At the r2SCAN meta-GGA level, Zr2Rh5Pt (space group Pbam) shows a wavelength of the reflectance dip of 580 nm and a reflectivity at the dip of 43 %.
At the r2SCAN meta-GGA level, YNi3AuB (space group P6/mmm) shows a pressure shift rate of the highest-frequency vibrational mode of 5.1 cm-1/GPa, a mode Grüneisen parameter γ(ω_max) of 1.30, a minimum of −∂ln ωi/∂ln V over modes with ωi ≥ 50 cm-1 of 0.3 and a bulk modulus of 163 GPa.